r2SCAN meta-GGA gives La2MnZrS6 (P21/c) a unit cell volume (20 atoms) of 453.8 Å³.
r2SCAN meta-GGA gives NbCoP (Pnma) a unit cell volume (Z = 4) of 151.9 Å³.